At the EAM (force field) level, WCu in R-3m shows a unit cell volume (hexagonal axes, Z = 3) of 90.88 Å³.
At the MACE-MPA-0 (machine-learned potential) level, ZrSiTe in P4/nmm shows a unit cell volume (6 atoms) of 143.0 Å³ and a volume per atom of 23.84 Å³.